Simulation summary

DFT (PBEsol) gives TiMo [No. 166] a volume of the conventional unit cell (hexagonal axes) of 94.09 Å³ and a number of atoms in the cell of 6.